Calculated properties

* P-31m Ta2N(10-10) on P63/mmc PtSn(10-10): r2SCAN+rVV10 W_sep 2.58 J/m^2, smallest cross-interface atomic separation 2.26 Å, Φ(Ta2N) − Φ(PtSn) -0.360 eV
* film of cubic TaN (100) on RbErS2 (10-14): r2SCAN+rVV10 (remark: this method failed a lab check: work of separation) W_sep 0.95 J/m^2
* film of InAs (111)A on Sb2TeSe2 (0001): r2SCAN+rVV10 W_sep 0.41 J/m^2, smallest cross-interface atomic separation 3.22 Å
* film of LaSe (100) on TiN (100), coincidence cell 2: r2SCAN+rVV10 W_sep 0.960 J/m^2, smallest cross-interface atomic separation 2.51 Å, Φ(LaSe) − Φ(TiN) -0.461 eV
* P4mm BaTiO3(100) on Pm-3m SrZrO3(100): r2SCAN+rVV10 W_sep 3.11 J/m^2, smallest cross-interface atomic separation 1.89 Å, interface dipole (ID) 1.94 eV
* film of monoclinic Al2O3 (100) on cubic CdSe (110): r2SCAN+rVV10 W_sep 0.23 J/m^2, smallest cross-interface atomic separation 3.05 Å, interface dipole (ID) 0.00 eV
* film of CaZn2As2 (0001) on SrCuAs (0001): r2SCAN+rVV10 W_sep 1.09 J/m^2, smallest cross-interface atomic separation 2.54 Å, interface dipole (ID) 1.84 eV
* film of Co2B (110) on TiSi (001): r2SCAN+rVV10 W_sep 3.96 J/m^2, smallest cross-interface atomic separation 2.22 Å, Φ(Co2B) − Φ(TiSi) 0.714 eV
* R-3c LaCuO3(10-14) on Fd-3m TiW(110) [bcc (110)]: r2SCAN+rVV10 W_sep 6.36 J/m^2, smallest cross-interface atomic separation 1.90 Å, Φ(LaCuO3) − Φ(TiW) 1.29 eV
* F-43m InSb(110) on R3m BaTiO3(11-20): r2SCAN+rVV10 W_sep 0.603 J/m^2, smallest cross-interface atomic separation 2.13 Å, interface dipole (ID) 0.717 eV
* film of Na (110) on Hf2S (10-10), coincidence cell 4: r2SCAN+rVV10 W_sep 1.05 J/m^2, smallest cross-interface atomic separation 2.76 Å, Φ(Na) − Φ(Hf2S) -1.30 eV
* film of TeO2 (110) on RbLaSe2 (0001), coincidence cell 2: r2SCAN+rVV10 W_sep 0.922 J/m^2, smallest cross-interface atomic separation 2.54 Å, interface dipole (ID) 2.35 eV